HSE06 predicts that alpha-GaLi5O4 has a formation energy from the elements of -2.00 eV per atom. LDA predicts that C2HfSi in P-4m2 has a formation energy from the elements of 0.01 eV per atom. r²SCAN+rVV10 gives C2Hf3In MAX phase a formation energy from the elements of -0.96 eV per atom. r2SCAN gives AgLaPb2 in P4/nmm (remark: doubtful: it includes the strain energy of another functional's geometry) a formation energy from the elements of -0.44 eV per atom.